Computed values

Formula	Symmetry	System	Method	Result
Y3AlO	Pm-3m	-	DFT-r2SCAN	bulk modulus B 89 GPa
RuCuAl2	Cmme	-	DFT-r2SCAN	DOS at the Fermi level 0.50 per eV per atom
Zr2At5Cl	Amm2	-	r2SCAN+rVV10	principal component of the electric field gradient at the zirconium site -11.6 ×10²¹ V/m²; η of the EFG at Zr 0.07; absolute value of the nuclear quadrupole coupling constant of zirconium 49.2 MHz; highest zero-field quadrupole resonance frequency of the Zr nuclei 14.8 MHz; principal component of the electric field gradient at the chlorine site -3.90 ×10²¹ V/m²; η of the EFG at Cl 0.33
MgTiZn6	P4/mmm	Ca_Mg, sublattice concentration 1/4	DFT-PBEsol	density of states within about 0.4 eV of the Fermi energy 0.587 states/eV per atom